DFT results

With r²SCAN, we obtain for the (100) surface of orthorhombic Y2CoB10 in Pbam, orthorhombic (terminated by B over Co) a workfunction of 4.94 eV.
With r²SCAN, we obtain for the (001) surface of Ba2Sc8Mg3Ir5 in I4/mmm a workfunction of 2.19 eV.
With GGA-PBEsol, we obtain for the (100) surface of gersdorffite-Pca21 (NiAsS) (5.6 Å film) a workfunction of 4.98 eV.
With r²SCAN, we obtain for the (010) surface of Ca2RhCuGa in Imm2 (ending in Ca over RhCuGa) a workfunction of 2.14 eV.